First-principles data

At the DFT-r2SCAN level, monoclinic O6 Pb2 Sb1 Tl1 (C2/c) shows a magnitude of CQ(Sb) of 79.5 MHz and a maximum antimony nuclear quadrupole resonance (NQR) frequency of 21.7 MHz.

At the r2SCAN+rVV10 level, triclinic C32H36N2O4S2 (P-1) shows a magnitude of CQ(S) of 26.0 MHz and a maximum sulfur nuclear quadrupole resonance (NQR) frequency of 13.6 MHz.

According to DFT-r2SCAN, rhombohedral Bi2 Ge1 Mn1 S6 (R3) has a magnitude of CQ(Ge) of 3.03 MHz and a maximum germanium nuclear quadrupole resonance (NQR) frequency of 0.495 MHz.

According to r2SCAN+rVV10, monoclinic Cr1 Ga1 Te3 (P21/m) has a magnitude of CQ(Cr) of 9.97 MHz and a maximum chromium nuclear quadrupole resonance (NQR) frequency of 5.11 MHz.

According to DFT-r2SCAN, Ti2Co2Ga (Immm) has a magnitude of CQ(Co) of 59.7 MHz, a maximum cobalt nuclear quadrupole resonance (NQR) frequency of 12.8 MHz, a main component Vzz of the EFG tensor at Ga of 12.4 ×10²¹ V/m², a quadrupole asymmetry parameter for gallium of 0.63, a magnitude of CQ(Ga) of 51.3 MHz and a maximum gallium nuclear quadrupole resonance (NQR) frequency of 27.3 MHz.

According to DFT-r2SCAN, orthorhombic Ni1 Pd2 Ta1 (Pmmn) has a magnitude of CQ(Ni) of 22.7 MHz, a maximum nickel nuclear quadrupole resonance (NQR) frequency of 11.8 MHz, a main component Vzz of the EFG tensor at Pd of -1.92 ×10²¹ V/m², a quadrupole asymmetry parameter for palladium of 0.48, a magnitude of CQ(Pd) of 30.7 MHz and a maximum palladium nuclear quadrupole resonance (NQR) frequency of 8.85 MHz.

At the r2SCAN+U+rVV10 level, triclinic Cs1 Fe2 I8 Mg1 (P1) shows a magnitude of CQ(Mg) of 1.49 MHz and a maximum magnesium nuclear quadrupole resonance (NQR) frequency of 0.440 MHz.

According to DFT-r2SCAN, tetragonal Al1 B1 Cu2 Se4 (I-4) has a magnitude of CQ(B) of 0.018 MHz, a maximum boron nuclear quadrupole resonance (NQR) frequency of 0.009 MHz, a main component Vzz of the EFG tensor at Se of 20.5 ×10²¹ V/m² and a quadrupole asymmetry parameter for selenium of 0.63.

According to DFT-r2SCAN, LaPd8Bi2 (Immm) has a magnitude of CQ(Bi) of 213 MHz and a maximum bismuth nuclear quadrupole resonance (NQR) frequency of 35.1 MHz.

According to r2SCAN+rVV10, triclinic C16H28N2NiO8 (P-1) has a magnitude of CQ(Ni) of 59.3 MHz and a maximum nickel nuclear quadrupole resonance (NQR) frequency of 29.6 MHz.

At the r2SCAN+rVV10 level, rhombohedral Bi1 Cd1 I1 Sr1 (R-3m) shows a magnitude of CQ(I) of 53.6 MHz and a maximum iodine nuclear quadrupole resonance (NQR) frequency of 16.1 MHz.

According to DFT-r2SCAN, Ti5CrGa2 (P-4m2) has a magnitude of CQ(Ga) of 9.33 MHz and a maximum gallium nuclear quadrupole resonance (NQR) frequency of 5.11 MHz.